First-principles data

## cubic GaP
r²SCAN results
Fröhlich coupling constant αh: 0.21
Frohlich parameter (electron): 0.18